Computed values

Crystal & Symmetry & Method & Result \\
\hline
TlTaSi$_3$O$_9$ & P$\bar{6}$c2 & r2SCAN meta-GGA & thallium 6s occupation number per atom 1.9; DOS-weighted average of E − E$_{VBM}$ over occupied Tl 6s states -1.90 eV; thallium 6p occupation number per atom 0.4; DOS-weighted average of E − E$_{VBM}$ over occupied Tl 6p states -2.60 eV; tantalum 5d occupation number per atom 2.3; DOS-weighted average of E − E$_{VBM}$ over occupied Ta 5d states -4.06 eV \\
La2PtAu & Amm2 & r2SCAN meta-GGA & gold 5d occupation number per atom 9.5; occupied Au 5d band center relative to the Fermi level -5.26 eV \\
Pa$_2$TeO$_8$ & C2/m & r2SCAN meta-GGA & tellurium 5p occupation number per atom 1.2; DOS-weighted average of E − E$_{VBM}$ over occupied Te 5p states -5.56 eV; oxygen 2p occupation number per atom 4.7; DOS-weighted average of E − E$_{VBM}$ over occupied O 2p states -2.30 eV \\
USe2O7 & P-1 & r²SCAN+rVV10 & oxygen 2p occupation number per atom 4.6; DOS-weighted average of E − E$_{VBM}$ over occupied O 2p states -2.59 eV \\